Computed values

| Crystal | Space group | Method | Volume of the conventional unit cell (20 atoms) [Å³] |
|---|---|---|---|
| LaCeIr<sub>2</sub>Ga<sub>6</sub> | Amm2, #38 | PBEsol | 380.1 |